| crystal | symmetry | case | method | result |
|---|---|---|---|---|
| Ca6Sn2O | P-3m1 | (10-10) surface, 11.9 Å film | r2SCAN | mean distance to the nearest neighbour 2.619 Å; distance between the film's outermost nuclei 10.01 Å; shortest distance between two atoms 2.335 Å |
| monoclinic Na2Cr2SnSe6 | C2/m | - | r2SCAN shifted to the HSE06 gap | refractive index at long wavelengths 2.80; electronic permittivity 7.86; refractive index at 589 nm 3.68; birefringence at long wavelengths 0.409; birefringence at 589 nm 1.136; onset of direct absorption at 1 per μm 2.04 eV |